First-principles data

r²SCAN+U gives monoclinic CaLaFeTiO$_{6}$ (Pc, monoclinic) a Ti quadrupolar coupling magnitude of 2.90 MHz and a highest Ti NQR frequency of 0.574 MHz.